Calculated properties

r2SCAN with spin–orbit coupling gives n-type carriers in Ni1 Si1 Te1 (Pca2$_{1}$) (remark: The undoped crystal's own electrons and holes change the coefficient by 10 μV/K or more up to 10²⁰ per cm³ at 300 K, up to 10²¹ at 600 K and up to 10²¹ at 900 K, and the second set's often at heavier doping and lower temperature too. Those values, of which some even have their sign reversed, hang on the overlap, and on giving electrons and holes the same relaxation time. r2SCAN can close a real gap. HSE06 gives these bands no gap) a maximum power factor per unit relaxation time (PF/τ) at 300 K of 2.9 ×10¹⁰ W/(m K² s), a maximum power factor per unit relaxation time (PF/τ) at 600 K of 7.0 ×10¹⁰ W/(m K² s) and a maximum power factor per unit relaxation time (PF/τ) at 900 K of 7.0 ×10¹⁰ W/(m K² s).
r2SCAN with spin–orbit coupling gives positive charge carriers (holes) in Bi1 In1 Te2 (R3m) (remark: The undoped crystal's own electrons and holes change the coefficient by 10 μV/K or more up to 10²⁰ per cm³ at 300 K, up to 10²⁰ at 600 K and up to 10²⁰ at 900 K, and the second set's often at heavier doping and lower temperature too. Those values hang on the overlap, and on giving electrons and holes the same relaxation time. r2SCAN can close a real gap. HSE06 gives these bands no gap) a maximum power factor per unit relaxation time (PF/τ) at 300 K of 14 ×10¹⁰ W/(m K² s), a maximum power factor per unit relaxation time (PF/τ) at 600 K of 45 ×10¹⁰ W/(m K² s) and a maximum power factor per unit relaxation time (PF/τ) at 900 K of 78 ×10¹⁰ W/(m K² s).
HSE06 with spin–orbit coupling gives positive charge carriers (holes) in Ag2 Ba2 Hf1 Se5 (C2/m) a maximum power factor per unit relaxation time (PF/τ) for Seebeck magnitudes ≥ 100 μV/K at 600 K of 7.9 ×10¹⁰ W/(m K² s) and a maximum power factor per unit relaxation time (PF/τ) for Seebeck magnitudes ≥ 100 μV/K at 900 K of 16 ×10¹⁰ W/(m K² s).
r2SCAN with spin–orbit coupling gives positive charge carriers (holes) in Na2 O6 Sn1 Te1 (P2$_{1}$/c) a maximum power factor per unit relaxation time (PF/τ) at 300 K of 19 ×10¹⁰ W/(m K² s), a maximum power factor per unit relaxation time (PF/τ) at 600 K of 29 ×10¹⁰ W/(m K² s) and a maximum power factor per unit relaxation time (PF/τ) at 900 K of 29 ×10¹⁰ W/(m K² s).
HSE06 with spin–orbit coupling gives positive charge carriers (holes) in MgSiO$_{3}$ post-perovskite a maximum power factor per unit relaxation time (PF/τ) at 300 K of 33 ×10¹⁰ W/(m K² s), a maximum power factor per unit relaxation time (PF/τ) at 600 K of 77 ×10¹⁰ W/(m K² s) and a maximum power factor per unit relaxation time (PF/τ) at 900 K of 99 ×10¹⁰ W/(m K² s).
HSE06 with spin–orbit coupling gives positive charge carriers (holes) in Al1 Bi1 O6 Te1 (P-31c) a maximum power factor per unit relaxation time (PF/τ) for Seebeck magnitudes ≥ 100 μV/K at 300 K of 6.5 ×10¹⁰ W/(m K² s) and a maximum power factor per unit relaxation time (PF/τ) for Seebeck magnitudes ≥ 100 μV/K at 600 K of 31 ×10¹⁰ W/(m K² s).
r2SCAN with spin–orbit coupling gives positive charge carriers (holes) in Be1 Mg1 Te2 (P-4m2) a maximum power factor per unit relaxation time (PF/τ) at 300 K of 6.6 ×10¹⁰ W/(m K² s), a maximum power factor per unit relaxation time (PF/τ) at 600 K of 23 ×10¹⁰ W/(m K² s) and a maximum power factor per unit relaxation time (PF/τ) at 900 K of 45 ×10¹⁰ W/(m K² s).
HSE06 with spin–orbit coupling gives holes in Pb3O4 (Pbam) a maximum power factor per unit relaxation time (PF/τ) for Seebeck magnitudes ≥ 100 μV/K at 600 K of 8.3 ×10¹⁰ W/(m K² s) and a maximum power factor per unit relaxation time (PF/τ) for Seebeck magnitudes ≥ 100 μV/K at 900 K of 17 ×10¹⁰ W/(m K² s).
HSE06 with spin–orbit coupling gives n-type carriers in Mg6 O8 Sn1 (Fm-3m) a maximum power factor per unit relaxation time (PF/τ) at 300 K of 2.5 ×10¹⁰ W/(m K² s), a maximum power factor per unit relaxation time (PF/τ) at 600 K of 6.9 ×10¹⁰ W/(m K² s) and a maximum power factor per unit relaxation time (PF/τ) at 900 K of 12 ×10¹⁰ W/(m K² s).
HSE06 with spin–orbit coupling gives positive charge carriers (holes) in Al2 Mg1 N4 Si1 (I-42m) a maximum power factor per unit relaxation time (PF/τ) at 300 K of 35 ×10¹⁰ W/(m K² s), a maximum power factor per unit relaxation time (PF/τ) at 600 K of 51 ×10¹⁰ W/(m K² s) and a maximum power factor per unit relaxation time (PF/τ) at 900 K of 56 ×10¹⁰ W/(m K² s).
r2SCAN with spin–orbit coupling predicts that electrons in CaCl2-type CaBr2 (Pnnm) has a maximum power factor per unit relaxation time (PF/τ) for Seebeck magnitudes ≥ 100 μV/K at 300 K of 4.2 ×10¹⁰ W/(m K² s).
HSE06 with spin–orbit coupling predicts that electrons in CaTaNbO6 (P-31c) has a maximum power factor per unit relaxation time (PF/τ) at 300 K of 8.8 ×10¹⁰ W/(m K² s), a maximum power factor per unit relaxation time (PF/τ) at 600 K of 12 ×10¹⁰ W/(m K² s) and a maximum power factor per unit relaxation time (PF/τ) at 900 K of 14 ×10¹⁰ W/(m K² s).
r2SCAN with spin–orbit coupling gives n-type carriers in RbVO$_{2}$(SO$_{4}$)·3H$_{2}$O (P2$_{1}$) (remark: The electrons are so heavy that they may hop rather than move in bands, which the calculation assumes) a maximum power factor per unit relaxation time (PF/τ) at 300 K of 13 ×10¹⁰ W/(m K² s), a maximum power factor per unit relaxation time (PF/τ) at 600 K of 15 ×10¹⁰ W/(m K² s) and a maximum power factor per unit relaxation time (PF/τ) at 900 K of 13 ×10¹⁰ W/(m K² s).
r2SCAN with spin–orbit coupling gives positive charge carriers (holes) in Al1 La3 S7 Zn1 (P6$_{3}$) a maximum power factor per unit relaxation time (PF/τ) at 300 K of 7.1 ×10¹⁰ W/(m K² s), a maximum power factor per unit relaxation time (PF/τ) at 600 K of 17 ×10¹⁰ W/(m K² s) and a maximum power factor per unit relaxation time (PF/τ) at 900 K of 22 ×10¹⁰ W/(m K² s).
r2SCAN with spin–orbit coupling predicts that electrons in Ba2TiS4 (Pnma) has a maximum power factor per unit relaxation time (PF/τ) at 300 K of 4.4 ×10¹⁰ W/(m K² s), a maximum power factor per unit relaxation time (PF/τ) at 600 K of 9.5 ×10¹⁰ W/(m K² s) and a maximum power factor per unit relaxation time (PF/τ) at 900 K of 13 ×10¹⁰ W/(m K² s).
r2SCAN with spin–orbit coupling predicts that n-type carriers in Al1 O6 Y3 (R-3) has a maximum power factor per unit relaxation time (PF/τ) at 300 K of 25 ×10¹⁰ W/(m K² s), a maximum power factor per unit relaxation time (PF/τ) at 600 K of 38 ×10¹⁰ W/(m K² s) and a maximum power factor per unit relaxation time (PF/τ) at 900 K of 44 ×10¹⁰ W/(m K² s).